monoclinic BBaF3O (space group P2_1/c), element: B, hole: whole by r2SCAN, with a whole hole -> energy of the first inflection in the boron K-edge XANES in the full core-hole (FCH) approximation 197.0 eV, B K-edge first-peak energy with a full core hole 197.4 eV, absorption cross-section at the first B K-edge peak with a full core hole 13.276 Mb, energy of the strongest B K-edge peak (full core hole) 197.4 eV